Computed values

Cu4AgSn (space group F-43m); r²SCAN; net moment 0.0 μB/atom
Ca2CuAl4Ge2 (space group I4/mmm); r²SCAN; net moment 0.0 μB/atom
La2CuRuO6 (space group C2/m); r²SCAN; net moment 0.3 μB/atom
Ti6Fe2Co3Ir (space group I4mm); GGA-PBEsol; net moment 0.3 μB/atom
Mn3CoGa4 (space group P4/mmm), (110)-plane biaxial strain: +1%; GGA-PBEsol; net moment 0.9 μB/atom
Ba2MnPt4Sb3 (space group P-4m2); r²SCAN; net moment 0.0 μB/atom
WNi2Pd5 (space group Pbam); r²SCAN; net moment 0.0 μB/atom
Fe7Pt3PdNi3 (space group P4mm); GGA-PBEsol; net moment 1.6 μB/atom
K3BaMn2Al2O8 (space group P-4); r²SCAN+U; net moment 0.0 μB/atom
LiPu2Nb3N6 (space group C2/m); r²SCAN; net moment 0.0 μB/atom
MnFe3 (space group P-6m2); r²SCAN; net moment 3.0 μB/atom
TlCu3O2 (space group C2/m); r²SCAN+U; net moment 0.0 μB/atom
Zr6FeCo5 (space group Cmmm); r²SCAN; net moment 0.4 μB/atom
KNa3Li2AlAs3 (space group P-1); r²SCAN; net moment 0.0 μB/atom
MnGa2S2O2 (space group C2); HSE (remark: not the ground state); net moment 0.7 μB/atom
Ca6Cu2Zn (space group Immm); r²SCAN; net moment 0.1 μB/atom
Mg3Pd4Au (space group Cmmm); r²SCAN; net moment 0.0 μB/atom
La2PSe (space group R-3m); r²SCAN; net moment 0.0 μB/atom
TlAg7Cd4Ge4S16 (space group P1); r²SCANh; net moment 0.0 μB/atom
RbRuF6 (rubidium hexafluororuthenate(V)) (space group R-3m), (11-20) surface plane, 3.9 Å slab; GGA-PBEsol; net moment 0.4 μB/atom
Hf2TiTe2 (space group I4/mmm); r²SCAN+D4 (remark: the magnetic order is undecided); net moment 0.0 μB/atom